Simulation summary

r²SCAN shifted to the HSE06 gap gives Cs2KEuF6 (Fm-3m) a refractive index at long wavelengths of 1.42, an electronic permittivity of 2.01, a refractive index at 589 nm of 1.42, a Abbe number of 120, an onset of direct absorption at 1 per μm of 5.34 eV and a computed onset above band gap of 0.03 eV.

r²SCAN+rVV10 predicts that Y3Ag4AlS8 (C2/m) has an electron density of states mass of 0.78 m_e, an effective density of conduction states at 300 K of 1.7e+19 per cm³, a distance to the next conduction band of 0.96 eV, a hole mass of 0.81 m_e, a hole density of states mass of 1.1 m_e and an effective density of valence states at 300 K of 2.9e+19 per cm³.

r²SCAN+rVV10 gives L12 Pd$_{3}$Fe (Pm$\bar{3}$m) (at 5 GPa) a computed band gap of 0.00 eV. Measurements on Pd3Fe (Pm-3m) at ambient pressure find a band gap of 0 eV (a metal, no gap).

revTPSS predicts that hexagonal PtRhHf (P6$_{3}$/mmc) has an energy of formation of -0.93 eV per atom.